Simulation summary

## CaCuAu4Al2 (R-3m)
r2SCAN results
shear modulus of elasticity: 29.8 GPa
modulus of elasticity: 80.3 GPa
Poisson's ratio: 0.35
density ρ: 10.7 g/cc
B: 79.9 GPa
Ranganathan–Ostoja-Starzewski anisotropy index: 1.9

## BiGeSbO6 (P312)
r2SCAN results
shear modulus of elasticity: 75 GPa
modulus of elasticity: 193 GPa

## Pt3V2S8 (Pbam)
r2SCAN results
shear modulus of elasticity: 24.1 GPa
modulus of elasticity: 59.9 GPa
Poisson's ratio: 0.24
density ρ: 6.26 g/cc
B: 35.2 GPa
Ranganathan–Ostoja-Starzewski anisotropy index: 2.8

## Nb2Al3 (Fdd2)
r2SCAN results
shear modulus of elasticity: 86.9 GPa
modulus of elasticity: 218 GPa
Poisson's ratio: 0.26
density ρ: 5.45 g/cc
B: 149 GPa
Ranganathan–Ostoja-Starzewski anisotropy index: 0.09

## Y2RhIr4Ge3 (P-4m2)
r2SCAN results
shear modulus of elasticity: 55.2 GPa
modulus of elasticity: 151 GPa
Poisson's ratio: 0.36
density ρ: 11.9 g/cc
B: 182 GPa
Ranganathan–Ostoja-Starzewski anisotropy index: 0.15

## Ba2Ga6O11 (Pnnm)
r2SCAN results
shear modulus of elasticity: 52 GPa
modulus of elasticity: 134 GPa

## Sr5InAl8 (R-3m)
r2SCAN results
shear modulus of elasticity: 32.1 GPa
modulus of elasticity: 77.8 GPa
Poisson's ratio: 0.21
density ρ: 3.54 g/cc
B: 45.1 GPa
Ranganathan–Ostoja-Starzewski anisotropy index: 0.24

## AgZn2AlTe4 (I-42m)
r2SCAN+rVV10 results
shear modulus of elasticity: 21.0 GPa
modulus of elasticity: 55.4 GPa
Poisson's ratio: 0.32
density ρ: 5.52 g/cc
B: 51.3 GPa
Ranganathan–Ostoja-Starzewski anisotropy index: 0.74

## YbPdCu4 (F-43m)
r2SCAN results
shear modulus of elasticity: 52.6 GPa
modulus of elasticity: 138 GPa
Poisson's ratio: 0.32
density ρ: 10.4 g/cc
B: 125 GPa
Ranganathan–Ostoja-Starzewski anisotropy index: 0.03

## M'-type lutetium orthotantalate
r2SCAN results
shear modulus of elasticity: 70 GPa
modulus of elasticity: 180 GPa

## CaIn2Ge2 (P-3m1)
r2SCAN results
shear modulus of elasticity: 30.6 GPa
modulus of elasticity: 76.5 GPa
Poisson's ratio: 0.25
density ρ: 5.50 g/cc
B: 50.1 GPa
Ranganathan–Ostoja-Starzewski anisotropy index: 0.16

## La2Ag3Ga (Pmm2)
r2SCAN results
shear modulus of elasticity: 21.5 GPa
modulus of elasticity: 57.8 GPa
Poisson's ratio: 0.34
density ρ: 7.64 g/cc
B: 53.8 GPa
Ranganathan–Ostoja-Starzewski anisotropy index: 0.74

## Sr2YSbO6 (P21/c)
r2SCAN results
shear modulus of elasticity: 78 GPa
modulus of elasticity: 198 GPa

## Pd5InAl4 (P4/mmm)
r2SCAN results
shear modulus of elasticity: 53.9 GPa
modulus of elasticity: 145 GPa
Poisson's ratio: 0.35
density ρ: 8.44 g/cc
B: 159 GPa
Ranganathan–Ostoja-Starzewski anisotropy index: 0.83

## Sc2Si4O11 (P-1)
r2SCAN results
shear modulus of elasticity: 65 GPa
modulus of elasticity: 167 GPa

## Ba8Sr2Ag (C2/m)
r2SCAN results
shear modulus of elasticity: 5.7 GPa
modulus of elasticity: 14.3 GPa
Poisson's ratio: 0.25
density ρ: 3.42 g/cc
B: 9.6 GPa
Ranganathan–Ostoja-Starzewski anisotropy index: 1.1